First-principles data

crystal & space group & functional & result \\
\hline
Ca3AgGa3 & C2/m & r2SCAN & average net Bader charge per Ca atom 1.36 e; average net Bader charge per Ag atom -0.90 e; average net Bader charge per Ga atom -1.06 e \\
NbPt5Zn4 & P4/mmm, No. 123 & r2SCAN & average net Bader charge per Nb atom 1.24 e; average net Bader charge per Pt atom -0.76 e; average net Bader charge per Zn atom 0.65 e \\
Pb(SH)2 & Pm, No. 6 & r2SCAN & average net Bader charge per Pb atom 1.07 e; average net Bader charge per H atom -0.01 e; average net Bader charge per S atom -0.52 e \\
FeRh4Cu & P4/mmm & r2SCAN & average net Bader charge per Fe atom 0.60 e; average net Bader charge per Rh atom -0.20 e; average net Bader charge per Cu atom 0.19 e \\
Y10RuIn3 & P63/mmc, No. 194 & r2SCAN & average net Bader charge per Y atom 1.06 e; average net Bader charge per In atom -2.05 e \\
Sr5Au2 & C2/c & r2SCAN & average net Bader charge per Sr atom 1.01 e; average net Bader charge per Au atom -2.52 e \\
La2Rh3Cu7 & P2/m, No. 10 & r2SCAN & average net Bader charge per La atom 1.56 e; average net Bader charge per Rh atom -0.70 e; average net Bader charge per Cu atom -0.15 e \\
RbCdAlF6 & Imma & r2SCAN & average net Bader charge per Rb atom 0.93 e; average net Bader charge per Cd atom 1.52 e; average net Bader charge per Al atom 2.64 e; average net Bader charge per F atom -0.85 e \\
Te3Cl2 & P21/c & r2SCAN+rVV10 & average net Bader charge per Te atom 0.39 e; average net Bader charge per Cl atom -0.58 e \\
Cs3Y2PaS6 & C2/m & r2SCAN+rVV10 & average net Bader charge per Cs atom 0.74 e; average net Bader charge per Y atom 1.97 e; average net Bader charge per Pa atom 2.16 e; average net Bader charge per S atom -1.39 e \\
MgTiV(PO4)3 & Cc, No. 9 & r2SCAN+U & average net Bader charge per Mg atom 1.80 e; average net Bader charge per Ti atom 2.47 e; average net Bader charge per V atom 2.08 e; average net Bader charge per P atom 3.91 e; average net Bader charge per O atom -1.51 e \\
Na2MgSn2S6 & C2/m & r2SCAN & average net Bader charge per Na atom 0.87 e; average net Bader charge per Mg atom 1.70 e; average net Bader charge per Sn atom 1.73 e; average net Bader charge per S atom -1.15 e \\